Calculated properties

| crystal | symmetry | method | remark | result |
|---|---|---|---|---|
| Ta2VFeCo2 | C2/m | WC | - | unit cell volume (12 atoms) 154.1 Å³ |
| ZnGaPS | #160 | r²SCAN+rVV10 | - | unit cell volume (hexagonal axes, 12 atoms) 237.4 Å³ |
| CeCu2Ge2 | #139 | r2SCAN meta-GGA | - | volume of the unit cell (10 atoms) 175.6 Å³ |
| La2TaMoN5 | #4 | r2SCAN meta-GGA | - | unit cell volume 256.7 Å³; number of atoms in the cell 18 |
| TbVSi | P4/nmm | r2SCAN meta-GGA | - | unit cell volume 114.5 Å³; number of formula units Z 2 |
| Ga3AlAs3Sb | #160 | PET-OMat-S+D3(BJ) (machine-learned potential) | - | unit-cell volume (hexagonal axes) 584.2 Å³; number of formula units Z 3; volume per atom 24.34 Å³ |
| BiAlO3 | #194 | PET-OMat-S (machine-learned potential) | - | cell volume (10 atoms) 131.5 Å³ |
| LaNiSb | #194 | MACE-MPA-0 (machine-learned potential) | - | unit cell volume 143.7 Å³; number of formula units Z 2 |
| Ca2InGa2 | #65 | r2SCAN meta-GGA | - | conventional cell volume (Z = 2) 243.7 Å³ |
| rock-salt silver bromide | #225 | HSEsol | - | cell volume V (Z = 4) 186.2 Å³ |
| CdZnS2 | #160 | PBEsol+D3 | - | volume of the unit cell (hexagonal axes) 259.1 Å³; number of formula units Z 3; volume per atom 21.59 Å³ |
| BaB2O3(OH)2 | #13 | r2SCAN meta-GGA | - | conventional cell volume 592.8 Å³; number of formula units Z 6 |
| Pt3Zn2Ga | #123 | optB86b-vdW | - | cell volume 86.94 Å³; number of atoms in the cell 6 |
| cubic cesium lead bromide | - | CHGNet 0.3.0 (machine-learned potential) | - | unit cell volume (Z = 1) 219.0 Å³; volume per atom 43.79 Å³ |
| cubic BaTiO3 | Pm-3m | r2SCAN meta-GGA | - | cell volume V (Z = 1) 63.84 Å³ |
| HgPb4Se4Te | #107 | PET-OMAD-S (machine-learned potential) | - | unit cell volume 569.2 Å³; number of formula units Z 2; volume per atom 28.46 Å³ |
| GeIrF6 | #148 | GGA-PBEsol | doubtful | cell volume V (hexagonal axes) 328.7 Å³; number of atoms in the cell 24 |
| MgSiTeO6 | #102 | HSE06 hybrid DFT | - | unit cell volume 173.2 Å³; number of formula units Z 2; volume per atom 9.620 Å³ |
| AgScSe2 | #156 | PET-MAD-S 1.6 (machine-learned potential) | - | volume of the conventional unit cell (4 atoms) 95.48 Å³; volume per atom 23.87 Å³ |
| Sn3MoO6 | #182 | r²SCAN+rVV10 | - | unit cell volume (Z = 2) 327.4 Å³ |
| monoclinic nickel diphosphide | #15 | r2SCAN meta-GGA | - | volume of the conventional unit cell 176.3 Å³; number of atoms in the cell 12 |
| InN | P63/mmc | MACE-MPA-0 (machine-learned potential) | - | unit-cell volume 52.61 Å³; number of formula units Z 2 |
| TiNbMoCu5 | P4/mmm | SOGGA | - | cell volume (Z = 1) 104.7 Å³; volume per atom 13.09 Å³ |
| NiAs-type zirconium monotelluride | - | GGA-PBEsol | - | unit cell volume (4 atoms) 92.62 Å³; volume per atom 23.15 Å³ |
| GeSiN2O | #4 | SevenNet-l3i5 (machine-learned potential) | - | cell volume V 131.4 Å³; number of atoms in the cell 10 |
| FeNi4 | #87 | SevenNet-l3i5 (machine-learned potential) | - | unit cell volume (10 atoms) 109.3 Å³ |
| C12H12N2Te2 | #2 | r²SCAN+D3(BJ) | - | cell volume V (Z = 1) 315.8 Å³ |
| FeIr3 | Pm-3m | r2SCAN meta-GGA | - | volume of the conventional unit cell 55.39 Å³; number of atoms in the cell 4; volume per atom 13.85 Å³ |
| ordered Ge0.25Si0.75 | #115 | r2SCAN meta-GGA | - | unit cell volume 165.8 Å³; number of atoms in the cell 8 |
| Ba2O | P4/nmm | r2SCAN meta-GGA | - | conventional cell volume 250.3 Å³; number of formula units Z 2 |
| W4NiGaS8 | #216 | GGA-PBEsol | - | unit cell volume (Z = 4) 947.2 Å³ |
| Ba2TiSnS6 | #148 | DFT-LDA | - | volume of the unit cell (hexagonal axes, 30 atoms) 678.5 Å³; volume per atom 22.62 Å³ |